Computed values

## SnB2TiO6 (R-3), V substituting for Ti, 1 in 4
TM results
remark: doubtful: it includes the strain energy of another functional's geometry
energy of substitution: 2.52 eV

## Yb2CdSb2 (Cmc21), electrons
r²SCAN+SOC results
remark: The undoped crystal's own electrons and holes change the coefficient by 10 μV/K or more up to 10²⁰ per cm³ at 300 K, up to 10²¹ at 600 K and up to 10²¹ at 900 K, and the second set's often at heavier doping and lower temperature too. Those values hang on the overlap, and on giving electrons and holes the same relaxation time. r2SCAN can close a real gap. HSE06 gives these bands no gap
peak τ-scaled power factor σS²/τ at 300 K: 8.2 ×10¹⁰ W/(m K² s)
peak τ-scaled power factor σS²/τ at 600 K: 20 ×10¹⁰ W/(m K² s)
peak τ-scaled power factor σS²/τ at 900 K: 33 ×10¹⁰ W/(m K² s)

## Nb₄AuSnC₂ (P6̄m2, #187)
DFT-r2SCAN results
principal component of the electric field gradient at the tin site: -30.0 ×10²¹ V/m²
EFG asymmetry parameter η at the Sn site: 0.00

## InSbO4 (I41md)
DFT-r2SCAN results
calculated density: 6.78 g/cc
energy relative to the most stable decomposition products: 39 meV atom⁻¹
E_coh per atom: 4.40 eV per atom
expt.: InSbO4 (monoclinic): density = 6.89 g/cm³

## Fr2RbAt3 (P-3m1)
r²SCAN+rVV10 results
ab-plane hole mass: 2.7 m0
mh* (∥ c): 3.1 m0

## CrP₂O₈ (C2/c, #15)
DFT-r2SCAN results
shear modulus of elasticity: 37.4 GPa
Young's modulus: 84.3 GPa
transverse contraction ratio: 0.13
calculated density: 2.85 g/cc
K: 30.7 GPa
universal anisotropy: 2.7

## Nb₃SnO₆ (P6₃22, #182)
MACE-MPA-0 (machine-learned potential) results
formation enthalpy: -2.23 eV per atom

## Cmc21 Cs2S3(010) on Fd-3m Si(110), fit 3
r²SCAN+rVV10 results
interface separation energy: 0.580 J/m²
shortest nearest-neighbour distance across the interface: 2.25 angstrom
interface dipole: -3.32 eV

## rhombohedral germanium telluride (112̄0) deposited on aluminum carbide (0001)
r²SCAN+rVV10 results
interface separation energy: 0.658 J/m²
shortest nearest-neighbour distance across the interface: 2.20 angstrom
interface dipole: 0.765 eV

## La₃CoSi₃ (P1̄, #2)
DFT-r2SCAN results
magnetic moment per atom: 0.00 μB per atom

## sodium hydrazinidoborane (P2₁/c, #14), holes
r²SCAN+SOC results
remark: The holes are so heavy that they may hop rather than move in bands, which the calculation assumes
peak τ-scaled power factor σS²/τ at 300 K: 8.7 ×10¹⁰ W/(m K² s)
peak τ-scaled power factor σS²/τ at 600 K: 8.6 ×10¹⁰ W/(m K² s)
peak τ-scaled power factor σS²/τ at 900 K: 7.3 ×10¹⁰ W/(m K² s)

## CaY2S4 (Pnma), Y vacancy, site 4c at 0.39 0.25 0.92
r²SCAN with HSE06 band edges results
remark: further charges may be stable
ZPL energy for electron capture by the -2 charge state: 1.26 eV
structural relaxation energy after a defect of charge -2 captures an electron: 0.63 eV
mean phonon energy ħω for electron capture at q = -2: 32 meV
Huang–Rhys factor (lower bound) for electron capture in the -2 charge state: 19.8
classical barrier for electron capture by multiphonon emission at a center of charge -2: 0.16 eV
Eem (radiative e⁻ capture, initial charge -2): 0.63 eV